First-principles data

At the GW (G₀W₀@HSE06) level, Tl2GeI4 (I4/mmm) shows a calculated smallest direct gap of 1.240 eV.
According to WC, SiGe (P-6m2) (at 1.5 GPa) has a calculated smallest direct gap of 0.503 eV.
At the DD-PBE0 level, TaAlBa2O6 (Fm-3m) (under 15 GPa) shows a calculated smallest direct gap of 5.602 eV.
At the HSE06@PBE level, orthorhombic PbCsBr3 shows a calculated smallest direct gap of 3.792 eV.
At the DD-r²SCANH level, CCl3F3Ge (C2/m) (uniaxial strain ε = +2% along [100]) shows a calculated smallest direct gap of 9.358 eV.
According to DSH, ZnNa2SiTe4 (I-4) has a calculated smallest direct gap of 3.052 eV.
At the HSE level, Mg4Ge3Se5Te2 (R3m) shows a calculated smallest direct gap of 1.431 eV.
According to LDA, arsenopyrite-type IrN2 (ε_biax = +2.4% in the (010) plane, all other strains zero) has a calculated smallest direct gap of 0.828 eV.